Task: estimate the DFT-HSE06 result for monoclinic Mg2ZnHg3Se3Te3 (Cm).
Answer: unit cell volume 728.0 Å³, number of atoms in the cell 24 and volume per atom 30.33 Å³

Q: What does OFR2 give for tetragonal Ta3MoW2Al2 (I4mm)?
A: The unit cell volume is 260.6 Å³ and the number of atoms in the cell is 16.

Q: What does DFT-r2SCAN give for tetragonal La2PdGa10 (I4/mmm)?
A: The unit-cell volume is 508.0 Å³ and the number of atoms in the cell is 26.

Task: estimate the DFT-r2SCAN result for rhombohedral SrAl2Sb2O7 (R32).
Answer: unit cell volume (hexagonal axes, Z = 3) 581.0 Å³

Q: What does DFT-r2SCAN give for tetragonal TbMnSi (P4/nmm)?
A: The unit cell volume (6 atoms) is 116.3 Å³.

Task: estimate the DFT (LDA) result for orthorhombic Sn4S3Se (Pmmm).
Answer: unit cell volume 189.6 Å³ and number of atoms in the cell 8

Task: estimate the DFT-HSE06 result for tetragonal Cd4SSeTe2 (I-42m).
Answer: cell volume 497.2 Å³ and number of formula units Z 2

Q: What does SCAN give for wurtzite HgSe (P63mc)?
A: The cell volume is 116.7 Å³ and the number of atoms in the cell is 4.